{"compound": "K2CuGa3Se6", "space_group": "C2/c", "system": "on the r2SCAN+rVV10 structure", "method": "r²SCAN0", "calculated direct band gap [eV]": 3.33}
{"compound": "NiF3", "space_group": "R-3", "method": "r²SCAN+U shifted to the HSE06 gap", "refractive index n (λ → ∞)": 2.11, "ε_inf": 4.46, "refractive index at 589 nm": 2.40, "birefringence Δn at long wavelengths": 0.064, "birefringence at 589 nm": 0.098, "direct absorption onset at α = 1 μm⁻¹ [eV]": 2.78}
{"compound": "Nb2Cu", "space_group": "P4/nmm", "method": "r²SCAN", "mean Nb Bader volume [Å³]": 16.9, "mean Cu Bader volume [Å³]": 14.5}
{"compound": "Ni5Pt6Ga", "space_group": "Cmmm", "method": "r²SCAN", "plasma frequency ωp [eV]": 5.18, "r.m.s. Fermi speed [×10⁵ m/s]": 4.04, "figure of merit ρ0λ [×10⁻¹⁶ Ω m²]": 9.95, "ħω_p,min [eV]": 5.03, "plasma frequency along the direction where it is highest [eV]": 5.48, "best-axis ρλ [×10⁻¹⁶ Ω m²]": 8.57}
{"compound": "amorphous In79Zn21 oxide", "method": "r²SCAN+rVV10", "remark": "a learned potential made the glass; this method failed its lab check; its conductivities tend to be low", "600 K thermal conductivity by the Allen-Feldman (AF) method [W m-1 K-1]": 0.929}
{"compound": "rock salt CeS", "method": "RPBE", "μ_spin(Ce) [μ_B]": 0.67, "observed": "ordered moment 0.57 μB (cubic, for Ce, 4.2 K)"}
{"compound": "MoVRuC", "space_group": "P-3m1", "method": "MACE-MPA-0 (machine-learned potential)", "frequency of the lowest Γ-point optical mode (negative values denote imaginary frequencies) [cm-1]": 56.56}
{"compound": "NaAgPbCl4", "space_group": "Imma", "method": "HSE06", "calculated VBM–CBM gap [eV]": 4.22}
{"compound": "YNpCl6", "space_group": "C2", "method": "HSE06", "calculated VBM–CBM gap [eV]": 3.58}
{"compound": "BiNi2F9", "space_group": "P321", "method": "PBEsol", "D(E) averaged from about 0.4 eV below to about 0.4 eV above EF [states/eV per atom]": 0.274, "spin polarisation in the vicinity of the Fermi level [%]": 35.36, "largest on-site spin moment [μ_B]": 0.823}
{"compound": "chalcopyrite BeGeAs2", "method": "r²SCAN", "ion-clamped dielectric constant (r²SCAN)": 11.08}
{"compound": "YCo2BP", "space_group": "I4mm", "method": "r²SCAN", "mean Y Bader volume [Å³]": 13.7, "mean Co Bader volume [Å³]": 11.3, "mean B Bader volume [Å³]": 10.4, "mean P Bader volume [Å³]": 16.9}
{"compound": "Hf3MnCo8", "space_group": "R3m", "method": "r²SCAN", "worst-axis ρ0λ [×10⁻¹⁶ Ω m²]": 17.2, "spin polarization P of the electric current [%]": 25}
{"compound": "Ca2Cu3O4Br2", "space_group": "I4/mmm", "method": "r²SCAN+U", "E_hull [meV per atom]": 22, "D_calc [g/cc]": 4.44}
{"compound": "ordered Mg0.5Hg0.5O", "space_group": "R-3m", "system": "Hg_{i}", "method": "r²SCAN with HSE06 band edges", "full width at half maximum of the emission band at 300 K for hole capture at charge +1 [eV]": 0.46}
{"compound": "RhAsS", "space_group": "P213", "method": "r²SCAN", "average volume per atom [Å³/atom]": 16.3}